DFT results

LaPtSb (lanthanum platinum antimonide) in P6_3/mmc by r2SCAN+rVV10 -> E_hull 0.0 meV per atom, cohesive energy (E_coh) 5.71 eV/atom, density of states at the Fermi level 0.24 per eV per atom, bare Sommerfeld coefficient 1.71 mJ/(mol K²), ρ_calc 10.04 g/cm³, formation energy E_f calculated with spin–orbit coupling (SOC) -1.300 eV/atom
CsAgO (cesium silver oxide) in I4/mmm by r2SCAN+rVV10 -> C_V at 50 K 34.8 J/(mol K), C_V at 100 K 49.8 J/(mol K), C_V at 200 K 62.1 J/(mol K), C_V at 298 K 67.8 J/(mol K), C_V at 600 K 72.9 J/(mol K), C_V at 1000 K 74.1 J/(mol K)
intermetallic Y2PdAg in P4/mmm by PBEsol+DMFT -> Sommerfeld coefficient 7.048 mJ/(mol K²)
SrFe6Sb (strontium iron antimonide) in P-1 by PET-OMat, harmonic, at constant volume, on a structure that the potential relaxed and DFT didn't -> MLIP harmonic C_V(298 K) 185.6 J/(mol K)
Cu2In2Se3S in C2 by r2SCAN -> C_V at 50 K 75.2 J/(mol K), C_V at 100 K 136.0 J/(mol K), C_V at 200 K 178.4 J/(mol K), C_V at 298 K 189.6 J/(mol K), C_V at 600 K 196.8 J/(mol K), C_V at 1000 K 198.4 J/(mol K)
intermetallic FeBe12 in I4/mmm by r2SCAN -> E_hull 45 meV per atom, cohesive energy (E_coh) 3.87 eV/atom, density of states at the Fermi level 0.20 per eV per atom, bare Sommerfeld coefficient 6.1 mJ/(mol K²), ρ_calc 2.58 g/cm³; vs experiment: density = 2.446 g/cm³ (X-ray density)
intermetallic Ba3Au4Sn4 in Immm by r2SCAN -> E_hull 35 meV per atom, cohesive energy (E_coh) 3.68 eV/atom, density of states at the Fermi level 0.57 per eV per atom, bare Sommerfeld coefficient 14.9 mJ/(mol K²), ρ_calc 8.65 g/cm³, formation energy E_f calculated with spin–orbit coupling (SOC) -0.706 eV/atom
intermetallic Ca2Ni9Ga in Cmmm by r2SCAN -> E_hull 7 meV per atom, cohesive energy (E_coh) 4.25 eV/atom, density of states at the Fermi level 0.73 per eV per atom, bare Sommerfeld coefficient 20.6 mJ/(mol K²), ρ_calc 6.88 g/cm³
CuAlCr4Se8 (copper aluminum chromium selenide) in F-43m by r2SCAN -> C_V at 50 K 81 J/(mol K), C_V at 100 K 202 J/(mol K), C_V at 200 K 297 J/(mol K), C_V at 298 K 323 J/(mol K), C_V at 600 K 343 J/(mol K), C_V at 1000 K 347 J/(mol K)
Ca3Pd7P2 (calcium palladium phosphide) in Cmmm by r2SCAN -> E_hull 50 meV per atom, cohesive energy (E_coh) 4.31 eV/atom, density of states at the Fermi level 0.52 per eV per atom, bare Sommerfeld coefficient 14.8 mJ/(mol K²), ρ_calc 7.15 g/cm³
patronite VS4 in C2/c by r2SCAN+rVV10 -> C_V at 50 K 21.0 J/(mol K), C_V at 100 K 52.5 J/(mol K), C_V at 200 K 90.5 J/(mol K), C_V at 298 K 106.0 J/(mol K), C_V at 600 K 119.5 J/(mol K), C_V at 1000 K 122.5 J/(mol K)
intermetallic AlCo3Pt2 in P2/m, on the lattice of FeCo3Pt2 by PBEsol+DMFT -> Sommerfeld coefficient 32.928 mJ/(mol K²)